VO [Pbcm], transition: Néel
functional: r2SCAN+U fit to orders
Curie-Weiss temperature by the fit to orders: -2755 K

Cs$_{2}$FeO$_{5}$P [Cc], transition: Néel
functional: r2SCAN+U fit to orders
Curie-Weiss temperature by the fit to orders: -891 K
magnon bandwidth by the fit to orders: 87 meV
magnon speed by the fit to orders: 40.9 km/s

V$_{2}$Co$_{3}$O$_{8}$ [R$\bar{3}$m], transition: Curie
functional: r2SCAN+U fit to orders
Curie-Weiss temperature by the fit to orders: 27 K
magnon bandwidth by the fit to orders: 9 meV
spin-wave stiffness by the fit to orders: 4 meV Å²
experiment: V2Co3O8 (kagomé staircase, Cmce): Curie-Weiss temperature = 14 K

CrCoF$_{6}$ [P$\bar{1}$], transition: Curie
functional: r2SCAN+U fit to orders
Curie-Weiss temperature by the fit to orders: -323 K
magnon bandwidth by the fit to orders: 51 meV
spin-wave stiffness by the fit to orders: 529 meV Å²